Simulation summary

Q: What does HSE06 give for silver indium telluride (AgInTe2) (space group I-42d)?
A: The volume of the conventional unit cell is 547.2 Å³ and the number of atoms in the cell is 16.

Task: estimate the PET-MAD-S 1.6 (machine-learned potential) result for ordered Mg0.5Zn0.5 (space group Amm2).
Answer: unit cell volume 72.00 Å³ and number of atoms in the cell 4

Task: estimate the r2SCAN+rVV10 result for mercury fluoride (HgF2) (space group Pnma).
Answer: volume of the unit cell 152.4 Å³ and number of atoms in the cell 12

Task: estimate the BEEF-vdW result for Cu2CdPbSTe3 (space group Cm).
Answer: unit cell volume 486.3 Å³ and number of atoms in the cell 16

Task: estimate the vdW-DF-cx result for FeZn intermetallic (space group P4/mmm).
Answer: conventional cell volume 24.31 Å³ and number of atoms in the cell 2

Task: estimate the PBEsol result for strontium scandium oxide (SrSc2O4) (space group Fd-3m).
Answer: conventional cell volume 779.7 Å³ and number of atoms in the cell 56

Q: What does rev-vdW-DF2 give for Sc5SbS4Te5 (space group P3m1)?
A: The unit cell volume (15 atoms) is 393.8 Å³ and the volume per atom is 26.26 Å³.

Task: estimate the BEEF-vdW result for ScSn (space group Cmcm).
Answer: unit cell volume 193.6 Å³, number of atoms in the cell 8 and volume per atom 24.20 Å³